First-principles data

1. shandite-type Sn2Co3S2: DFT (PBEsol) volume of the unit cell (hexagonal axes, Z = 3) 315.0 Å³
2. zinc bromide (ZnBr2) [No. 164]: PET-MAD-S 1.6+D3(BJ) (machine-learned potential) volume of the unit cell (Z = 1) 74.97 Å³, volume per atom 24.99 Å³
3. Bi2CuZr6 [No. 189]: SevenNet-0 (machine-learned potential) volume of the unit cell 204.3 Å³, number of formula units Z 1
4. InLi2LaO4 [No. 164]: DFT (r2SCAN) volume of the unit cell 126.0 Å³, number of formula units Z 1
5. Ni3Sn-type lanthanum trialuminide: PET-MAD-S 1.6 (machine-learned potential) volume of the unit cell (8 atoms) 179.9 Å³
6. Sn3La5I [No. 193]: DFT (PBE) volume of the unit cell 592.6 Å³, number of formula units Z 2
7. Li8Bi2Te [I4/mmm]: DFT (r2SCAN) volume of the unit cell 440.9 Å³, number of formula units Z 2
8. scheelite-type barium tungstate: DFT (PBEsol) volume of the unit cell 394.4 Å³, number of atoms in the cell 24, volume per atom 16.44 Å³